| formula | space group | theory | result |
|---|---|---|---|
| SrCaNi₂H₆ | #38 | DFT-r2SCAN | volume of the conventional unit cell 217.8 Å³; number of atoms in the cell 20 |
| AgNb₂Se₄ | #62 | DFT-r2SCAN | volume of the conventional unit cell (Z = 4) 635.3 Å³ |
| delafossite copper gallium oxide | #166 | DFT-r2SCAN | volume of the conventional unit cell (hexagonal axes, Z = 3) 131.3 Å³ |
| VRh2Pt | Ama2 | DFT-r2SCAN | volume of the conventional unit cell (16 atoms) 220.7 Å³ |
| LaAl₂Ge₂ | #164 | DFT-PBEsol | volume of the conventional unit cell 110.0 Å³; number of formula units Z 1 |
| Ta₂F | #69 | DFT-PBEsol | volume of the conventional unit cell 188.2 Å³; number of atoms in the cell 12 |
| KBiMn₂Cl₈ | #2 | r2SCAN+U+rVV10 | volume of the conventional unit cell (12 atoms) 324.8 Å³ |
| HfVMo₂ | #10 | DFT-PBE | volume of the conventional unit cell 65.85 Å³; number of formula units Z 1; volume per atom 16.46 Å³ |
| TaNbAsP | #8 | DFT-PBE | volume of the conventional unit cell 268.6 Å³; number of atoms in the cell 16 |
| LaYPt₄Ga₄ | #99 | DFT-PBEsol | volume of the conventional unit cell (Z = 1) 184.7 Å³ |
| CoSc2O | R-3m | HSEsol | volume of the conventional unit cell (hexagonal axes, Z = 3) 157.2 Å³ |
| La₂FePdGe₄ | #38 | DFT-r2SCAN | volume of the conventional unit cell (Z = 2) 331.4 Å³; volume per atom 20.71 Å³ |
| AlB2 | P6/mmm | DFT-PBEsol | volume of the conventional unit cell 25.37 Å³; number of atoms in the cell 3 |
| TiSiC₂ | #186 | DFT-PBE | volume of the conventional unit cell (8 atoms) 95.72 Å³ |
| FrNaHgS₂ | #119 | DFT-r2SCAN | volume of the conventional unit cell 288.0 Å³; number of atoms in the cell 10; volume per atom 28.80 Å³ |
| NbAl | #198 | rSCAN | volume of the conventional unit cell (Z = 4) 137.9 Å³ |
| PtCu₂ | #164 | DFT-r2SCAN | volume of the conventional unit cell 39.03 Å³; number of atoms in the cell 3 |
| NdFeTe₃ | #129 | r2SCAN+rVV10 | volume of the conventional unit cell 288.0 Å³; number of formula units Z 2; volume per atom 28.80 Å³ |
| Cu₂Be₃Se₄ | #5 | DFT-r2SCAN | volume of the conventional unit cell 310.9 Å³; number of formula units Z 2 |
| Ti₃Ag | #223 | LAK | volume of the conventional unit cell 140.4 Å³; number of atoms in the cell 8 |
| K₄Mn₁₅S₂₁ | #12 | DFT-r2SCAN | volume of the conventional unit cell (Z = 2) 1562 Å³ |
| AlB3P4 | Imm2 | PBE+D3(BJ) | volume of the conventional unit cell (Z = 2) 270.9 Å³ |
| CsGeCl₃ (cesium germanium chloride) | #217 | r2SCAN+rVV10 | volume of the conventional unit cell 1230 Å³; number of atoms in the cell 40; volume per atom 30.74 Å³ |
| FeCoNi₂ | #8 | LAK | volume of the conventional unit cell (Z = 2) 93.24 Å³ |